Calculated properties

skippenite (Bi2Se2Te) (R-3m), Ag substituting for Bi, 1 in 14 / HSE06+D3(BJ) (remark: doubtful: it includes the strain energy of another functional's geometry) / substitutional energy: 1.8 eV
Cr1 Cu1 Hf1 S4 (P2) / r²SCAN / electron DOS effective mass: 1.2 mₑ / effective density of states in the conduction band at 300 K: 3.4e+19 cm⁻³ / ΔE to next CB (same spin): 0.02 eV / hole effective mass: 1.2 mₑ / valence-band density-of-states effective mass: 2.1 mₑ / effective density of states in the valence band at 300 K: 7.5e+19 cm⁻³
Fe1 Ge1 Ru1 Ti1 (F$\bar{4}$3m) / r²SCAN (remark: without LO-TO splitting) / maximum zone-center phonon frequency (no LO-TO splitting): 273 cm⁻¹
Ga3 Zr5, (101)-oriented slab, thickness ~7 Å, Al replacing the outermost Ga atoms / N12 / work function φ: 3.5 eV
Ir1 Nb1 Si1 (Pnma) / r²SCAN / imaginary dielectric function ε$_{2}$ (interband only) at 3 eV: 19 / imaginary dielectric function ε$_{2}$ (interband only) at 5 eV: 11
C1 Cu1 O5 Sr2 (I$\bar{4}$2m) / r²SCAN / energy above the ground-state hull: 31 meV/atom / E$_{coh}$ per atom: 5.46 eV atom⁻¹ / mass density: 4.79 g cm⁻³
monazite praseodymium phosphate / r²SCAN (remark: 4f levels left out) / energy above the ground-state hull: 0.0 meV/atom / mass density: 5.21 g cm⁻³
Ca1 Np1 Rb2 Te4 (P2/m) / r2SCAN+rVV10 / Ca-site V$_{zz}$: 0.49 ×10²¹ V/m² / quadrupole asymmetry parameter for calcium: 0.16 / magnitude of C$_{Q}$(Ca): 0.480 MHz / highest Ca NQR frequency: 0.103 MHz
La5Pb3Sb (P63/mcm), neutral Pb vacancy, 36-atom cell, from the pure elements / HSE06 (remark: doubtful: it includes the strain energy of another functional's geometry) / formation energy: 2.9 eV
Br3 F6 V1 (P$\bar{1}$) / r2SCAN+rVV10 / formation energy: -1.9 eV atom⁻¹
F1 P1 Ra1 Zn1 (P4/nmm) / r²SCAN / calculated width of the largest electronic gap close to E$_{F}$: 0.604 eV / calculated highest occupied to lowest unoccupied eigenvalue gap: 0.604 eV
Cl1 Eu1 Mo1 O4 (P$\bar{1}$) / r²SCAN / average volume per atom: 18 Å³/atom